Simulation summary

We ran r²SCAN+rVV10 on C6H2N2S2 (space group P-1) and found that its unit cell volume (Z = 2) is 320.2 Å³.
When Li17Mn7O25Se (space group Cm) is calculated with r²SCAN+U, the unit cell volume (100 atoms) is 841.0 Å³ and the volume per atom is 8.410 Å³.
When ZrNb2Sb (space group Cmcm) is calculated with r2SCAN meta-GGA, the unit-cell volume is 325.1 Å³ and the number of formula units Z is 4.
We ran r2SCAN meta-GGA on In7Pt3 (space group Im-3m) and found that its unit cell volume is 859.2 Å³ and its number of formula units Z is 4.
We ran r²SCAN+U on SrY2Co2Si3O12 (space group I41/acd) and found that its conventional cell volume (160 atoms) is 1818 Å³.
We ran PBE+D3(BJ) on CdHgS2 (space group P3m1) and found that its volume of the unit cell is 102.4 Å³ and its number of formula units Z is 1.
We ran r²SCAN+rVV10 on NaCrBr3 (space group R3c) and found that its cell volume (hexagonal axes, 30 atoms) is 773.7 Å³ and its volume per atom is 25.79 Å³.
When Cd5S4Se (space group R3m) is calculated with PET-OMat-S (machine-learned potential), the unit cell volume (hexagonal axes) is 806.0 Å³ and the number of formula units Z is 3.
When Sn4NdSb4 (space group P-3m1) is calculated with r²SCAN+rVV10, the cell volume is 273.1 Å³ and the number of atoms in the cell is 9.
When AgTeF6 (space group Fm-3m) is calculated with DFT (PBEsol), the cell volume is 629.2 Å³ and the number of formula units Z is 4.
When HfFr2Te3O12 (space group R-3m) is calculated with r2SCAN meta-GGA, the unit-cell volume (hexagonal axes, 54 atoms) is 834.8 Å³ and the volume per atom is 15.46 Å³.
We ran MACE-MPA-0 (machine-learned potential) on Sr3Co2O5Cl2 (space group I4/mmm) and found that its volume of the unit cell is 395.8 Å³ and its number of atoms in the cell is 24.
We ran r2SCAN meta-GGA on Pt6PdSc (space group P4/mmm) and found that its unit cell volume is 123.8 Å³ and its number of formula units Z is 1.
We ran r2SCAN meta-GGA on Na2K5O2F3 (space group I4/mmm) and found that its unit-cell volume (24 atoms) is 432.2 Å³.
We ran DFT (PBEsol) on Ga2Al4AsP5 (space group P1) and found that its unit-cell volume (12 atoms) is 248.8 Å³.
When CuY3SiSe7 (space group P63) is calculated with HSE06 hybrid DFT, the volume of the conventional unit cell (24 atoms) is 551.0 Å³ and the volume per atom is 22.96 Å³.